Simulation summary

| Formula | Space group | System | Method | Remark | Result |
|---|---|---|---|---|---|
| calcium metasilicate-walstromite | - | interstitial Si (Si_i), optimal growth conditions for forming the defect | r²SCAN with HSE06 band edges | - | formation energy with Fermi level at valence band top (charge +4) -9.87 eV; formation energy with Fermi level at valence band top (charge +3) -6.30 eV; formation energy with Fermi level at valence band top (charge +2) -4.12 eV; formation energy with Fermi level at valence band top (charge +1) 0.94 eV; formation energy with Fermi level at valence band top (charge 0) 5.04 eV; formation energy with Fermi level at valence band top (charge -1) 9.79 eV |
| 2H-molybdenum disulphide | - | W dopant on a Mo site (W_Mo), optimal growth conditions for forming the defect | r²SCAN+rVV10 with HSE06 band edges | further charges may be stable; The perfect crystal gains by a distortion that a defect or a carrier set off in another calculation, so it is probably unstable at 0 K, and these numbers are for the undistorted form | formation energy with Fermi level at valence band top (charge 0) 0.05 eV |
| Ag2Ta4O11 | R-3c | Ta on Ag's site, in equilibrium with the phases into which the crystal would decompose | r²SCAN with HSE06 band edges | further charges may be stable | formation energy with Fermi level at valence band top (charge +4) -4.62 eV; formation energy with Fermi level at valence band top (charge +2) 2.76 eV |
| zinc-blende indium(III) arsenide | - | Cl interstitial (Cl_i), optimal growth conditions for forming the defect | r²SCAN+rVV10 with HSE06 band edges | - | formation energy with Fermi level at valence band top (charge +1) 1.87 eV; formation energy with Fermi level at valence band top (charge 0) 2.29 eV; formation energy with Fermi level at valence band top (charge -1) 3.16 eV |
| Cu2Al2SeS3 | C2 | H interstitial (H_i), optimal growth conditions for forming the defect | r²SCAN with HSE06 band edges | further charges may be stable | formation energy with Fermi level at valence band top (charge +1) 0.86 eV; formation energy with Fermi level at valence band top (charge 0) 2.09 eV; formation energy with Fermi level at valence band top (charge -1) 3.22 eV |
| Ba2GeSb4S10 | P42/mbc | K on Ba's site, in the growth that favours it most | r²SCAN+rVV10 with HSE06 band edges | - | formation energy with Fermi level at valence band top (charge +1) 0.49 eV; formation energy with Fermi level at valence band top (charge -1) 0.92 eV |
| BiSc(BO3)2 | R-3 | Ni dopant on a Sc site (Ni_Sc), optimal growth conditions for forming the defect | r²SCAN with HSE06 band edges | - | formation energy with Fermi level at valence band top (charge +1) 0.17 eV; formation energy with Fermi level at valence band top (charge 0) 1.19 eV; formation energy with Fermi level at valence band top (charge -1) 2.27 eV; formation energy with Fermi level at valence band top (charge -2) 7.09 eV; formation energy with Fermi level at valence band top (charge -3) 11.61 eV |
| Mg2HgSe3 | Cc | Al on Mg's site, site 4a at 0 0.08 0, in the growth that favours it most | r²SCAN+rVV10 with HSE06 band edges | - | formation energy with Fermi level at valence band top (charge +1) -1.34 eV; formation energy with Fermi level at valence band top (charge 0) 0.84 eV; formation energy with Fermi level at valence band top (charge -1) 3.44 eV |